First-principles data

According to DFT (PBEsol), rhombohedral In4AlN2As3 in R3m has a calculated band gap of 0.00 eV.
At the DFT (r2SCAN) level, rhombohedral Ba2Sr2Ca15 in R-3m shows a calculated band gap of 0.00 eV.
At the hybrid DFT (HSE06) level, monoclinic Tl2CaBr8 in C2/m shows a calculated band gap of 2.33 eV.
At the GW (G0W0 from r²SCAN) level, Ba2InNbO6 in Fm-3m shows a calculated band gap of 5.47 eV.